| Formula | Method | Remark | Computed insulator gap [eV] |
|---|---|---|---|
| 4H-SiC channel with a P0.9Al0.1O2.4 dielectric | dielectric-dependent PBE0 | a learned potential made the glass | 9.35 |
| GaN channel with a La0.6Ta0.4O1.9 dielectric | dielectric-dependent PBE0 | a learned potential made the glass | 5.874 |